According to HSE06 with spin–orbit coupling, conduction-band electrons in CaLa2PtO6 (space group P2_1/c) has a S at carrier concentration 1e+18 cm⁻³ and T = 900 K of -817 μV K⁻¹, a S at carrier concentration 1e+19 cm⁻³ and T = 900 K of -618 μV K⁻¹, a S at carrier concentration 1e+20 cm⁻³ and T = 900 K of -420 μV K⁻¹ and a S at carrier concentration 1e+21 cm⁻³ and T = 900 K of -224 μV K⁻¹.
At the r²SCAN level, Mn4GeSe8 (space group F-43m) shows a F_vib(50 K) of 26 meV/atom, a F_vib(100 K) of 20 meV/atom, a F_vib(200 K) of -2 meV/atom, a F_vib(298 K) of -37 meV/atom, a F_vib(600 K) of -185 meV/atom and a F_vib(1000 K) of -441 meV/atom.
At the r2SCAN shifted to the HSE06 gap level, Ac3NpO7 (space group Cmcm) shows a lowest photon energy with direct absorption coefficient α_dir ≥ 1 μm⁻¹ of 3.74 eV, a calculated onset energy in excess of the band gap Eg of 0.64 eV, a lowest photon energy with direct absorption coefficient α_dir ≥ 10 μm⁻¹ of 5.64 eV, a coefficient of direct absorption for 589 nm light of 0.00 per μm and an ideal PCE at 0.5 μm absorber thickness (direct transitions only) of 0.8 %.
According to r²SCAN, OsTlO3 (space group R-3) has a unit-cell parameter a of 5.349 angstrom and a lattice parameter c of 20.44 angstrom.
According to r²SCAN, CaAgAuSiS4 (space group C2) (remark: doubtful: the cell and its end members may not have kept one structure) has an energy relative to the composition-weighted average of CaAu2SiS4 and CaAg2SiS4 in their I222 forms of 8.205 meV/atom.
According to r2SCAN shifted to the HSE06 gap, CaNb2O6 (space group Pbcn) has a lowest photon energy with direct absorption coefficient α_dir ≥ 1 μm⁻¹ of 5.45 eV, a calculated onset energy in excess of the band gap Eg of 0.11 eV, a lowest photon energy with direct absorption coefficient α_dir ≥ 10 μm⁻¹ of 5.50 eV, a coefficient of direct absorption for 589 nm light of 0.00 per μm and an ideal PCE at 0.5 μm absorber thickness (direct transitions only) of 0.0 %.
At the HSE06 level, NiAlPSe (space group R3m) (remark: doubtful: it relaxed to a cell whose proportions differ from the given one's by over 8%) shows an atomic volume of 19.2 Å³ per atom.
At the r2SCAN+rVV10 with HSE06 band edges level, BeTe(110) grown on BaMgF4(010) shows a VBM of BeTe relative to BaMgF4 of 6.49 eV and a CBM of BeTe relative to BaMgF4 of -0.59 eV.
According to r²SCAN, Ti3CSe (space group Cmcm) has a TCR at 300 K of 0.41 % per K, a resistivity ρ at T = 77 K of 6.3 μΩ cm, a resistivity of a 8 nm nanowire along the most favorable of the three axes at 300 K of 70 μΩ cm, a 300 K current-weighted mean free path of conduction electrons of 4.5 nm, a τ_Drude (300 K) of 13 fs and an electronic thermal conductivity from the Wiedemann–Franz law at 300 K of 12 W/(m·K).
At the r²SCAN level, a (10-1) slab of cesium bis(fluorosulfonyl)amide (space group P2_1/c) (outermost layer O, subsurface N) shows an occupied surface-state level above the bulk VBM of 0.14 eV and a direction-averaged surface stress (tensile positive) of 0.1 N/m.
According to r²SCAN, Tb2SnS5 (space group Pbam) (calculated at 300 K) has an a-axis lattice thermal conductivity of 2.6 W/(m·K), a lattice thermal conductivity along the b axis of 3.6 W/(m·K) and a LTC along the c-axis of 4.8 W/(m·K).
According to r²SCAN, Y5Ir3 (space group P6_3/mcm) has an interband ε2 at 3 eV of 15 and an interband ε2 at 5 eV of 6.4.
According to r²SCAN, FePt3 (space group Cmmm) has a reflectance at 450 nm of 64 %, a reflectance at 550 nm of 68 %, a reflectance at 633 nm of 70 % and a reflectance at 650 nm of 70 %.
At the r²SCAN level, ScPd4CuGa2 (space group P4/mmm) shows a minimum Pd–Cu interatomic distance of 2.64 angstrom, a minimum Pd–Ga interatomic distance of 2.64 angstrom and a minimum Sc–Pd interatomic distance of 2.72 angstrom.
According to HSE06, ruthenium diselenide (space group Pa-3) has a calculated Eg of 1.23 eV. In experiments on it, the optical gap is 1.0 eV (298 K).
At the HSE06 with spin–orbit coupling level, p-type conduction in gallium orthovanadate (space group I-4) (remark: The holes are so heavy that they may hop rather than move in bands, which the calculation assumes) shows a S at carrier concentration 1e+18 cm⁻³ and T = 600 K of 889 μV K⁻¹, a S at carrier concentration 1e+19 cm⁻³ and T = 600 K of 691 μV K⁻¹, a S at carrier concentration 1e+20 cm⁻³ and T = 600 K of 492 μV K⁻¹ and a S at carrier concentration 1e+21 cm⁻³ and T = 600 K of 293 μV K⁻¹.